First-principles data

r²SCAN predicts that trigonal KInSiF6 (space group P312, No. 149) has a closest Si–F contact distance of 1.70 angstrom, a closest K–F contact distance of 2.58 angstrom and a closest In–F contact distance of 2.82 angstrom.
PBEsol0 predicts that rhombohedral NiCN2 (space group R-3m, No. 166) (ε_biax = -4.5% in the (0001) plane) has a magnetization M of 0.00 μB/atom.
r2SCAN+rVV10 gives hexagonal ordered W0.25Mo0.75Se2 (space group P-6m2, No. 187) a G of 35.6 GPa, a Young's modulus of 86.5 GPa, a Poisson ratio (ν) of 0.22, a calculated density of 7.39 g cm⁻³, a bulk modulus −V(∂P/∂V) of 38.6 GPa and an elastic anisotropy index Aᵁ of 4.1.
r²SCAN predicts that Mg2CdO3 (space group P-3m1) has an effective mass of conduction electrons within the a–b plane of 0.35 mₑ and an electron effective mass m_e* along the c direction of 0.31 mₑ.
r2SCAN+U predicts that monoclinic Mn2CrO5 (space group P2/c, No. 13) has a magnetization M of 1.25 μB/atom.
r2SCAN+rVV10 gives monoclinic CaSnS3 (space group P21/c, No. 14) an average Bader volume per Ca atom of 14.8 Å3, an average Bader volume per Sn atom of 17.4 Å3 and an average Bader volume per S atom of 31.8 Å3.
GGA-PBEsol predicts that rock-salt MgSe (-3% strain applied along the [111] axis) has a mean atomic volume of 19.9 A^3/atom.
r²SCAN predicts that cubic In2Sn2O7 (space group Fd-3m, No. 227) has an average Bader volume per In atom of 12.4 Å3, an average Bader volume per Sn atom of 9.9 Å3 and an average Bader volume per O atom of 12.8 Å3.
r²SCAN predicts that tetragonal La2PdCu3Ge4 (space group P-4m2, No. 115) has a ρλ product along the least favorable axis of 24.5 ×10⁻¹⁶ Ω m².
r2SCAN with dielectric-dependent hybrid r2SCAN band edges gives an amorphous Al2O3 gate dielectric on 4H-SiC(0001) (remark: a learned potential made the glass; this method failed its lab check) a valence band offset (hole barrier) of 3.12 eV and an internal photoemission barrier of 4.25 eV.
r2SCAN+rVV10 gives rhombohedral MgAlInSiO6 (space group R3, No. 146) a calculated minimum direct band gap of 4.491 eV.
r2SCAN with HSE06 band edges gives the point defect Si_{i} in rhombohedral Si5O(PO4)6 (space group R-3, No. 148) an E(-1/-2) - E_VBM of 6.69 eV and an E_CBM - E(-1/-2) of 1.16 eV.